Calculated properties

Crystal  Space group  Functional  Result
Co1 Cu1 Fe3  P2/m  EAM (force field)  unit cell volume 116.7 Å³; number of formula units Z 2; volume per atom 11.67 Å³
Ag1 Sc1 Te2  P-3m1  GGA-PBEsol  unit cell volume (4 atoms) 100.5 Å³; volume per atom 25.12 Å³
As1 Bi2 La6 Te3  C2/m  r²SCAN+rVV10  unit cell volume (Z = 2) 814.1 Å³; volume per atom 33.92 Å³
orthorhombic CaF2  -  r2SCAN meta-GGA  unit cell volume 148.0 Å³; number of formula units Z 4
Nb1 Se2 Te2 Zr1  P2/m  HSE06+D3(BJ)  unit cell volume (6 atoms) 141.2 Å³
Bi2 Cd2 Sr1  P-3m1  r²SCAN+SOC  unit cell volume (Z = 1) 164.0 Å³
USb  Fm-3m  HISS  unit cell volume (Z = 4) 267.0 Å³
Al1 Au1 Hf2  I4/mmm  GGA-PBEsol  unit cell volume (8 atoms) 146.0 Å³; volume per atom 18.24 Å³
Ca2 Cd1 S4 Zn1  P4/mmm  GGA-PBE  unit cell volume 170.6 Å³; number of formula units Z 1
Bi2 Co1 Ni1 O6  P4mm  SevenNet-0 (machine-learned potential)  unit cell volume (10 atoms) 126.0 Å³
Al1 Ga1 N2  P3m1  GGA-PBE  unit cell volume 45.80 Å³; number of formula units Z 1
Nb3 O6 Zr1  R-3  r2SCAN meta-GGA  unit cell volume (hexagonal axes, 60 atoms) 843.6 Å³; volume per atom 14.06 Å³
TaNb2Si6  P1  GGA-PBEsol  unit cell volume (18 atoms) 258.4 Å³
Al1 Co1 Cu1  Imma  GGA-PBEsol  unit cell volume 146.3 Å³; number of atoms in the cell 12; volume per atom 12.19 Å³
Ca1 Ni1 Si2  Cmmm  r2SCAN meta-GGA  unit cell volume 267.3 Å³; number of atoms in the cell 16
Ag1 Ca1 La1 Se3  P21/m  PET-OMat-S (machine-learned potential)  unit cell volume 318.5 Å³; number of atoms in the cell 12; volume per atom 26.54 Å³
PtAl3  Cmmm  PET-OMat-S (machine-learned potential)  unit cell volume (8 atoms) 123.9 Å³
ZrV2Ru3  P4/mmm  r2SCAN meta-GGA  unit cell volume 88.56 Å³; number of atoms in the cell 6; volume per atom 14.76 Å³
Ag3 Mg2 O3  R-3m  r2SCAN meta-GGA  unit cell volume (hexagonal axes, Z = 3) 289.9 Å³
SrRu3O9  P-3m1  r2SCAN meta-GGA  unit cell volume 370.5 Å³; number of atoms in the cell 26
Ag2 I4 Zn1  Fddd  r²SCAN+D4  unit cell volume (56 atoms) 1974 Å³
C15 HfZn2  -  GGA-PBE  unit cell volume 397.0 Å³; number of atoms in the cell 24; volume per atom 16.54 Å³
Ba12 Na2 Ni7 O27  P321  r2SCAN meta-GGA  unit cell volume 690.7 Å³; number of formula units Z 1
Nb1 S8 Sn3  C2/m  rVV10  unit cell volume 554.1 Å³; number of atoms in the cell 24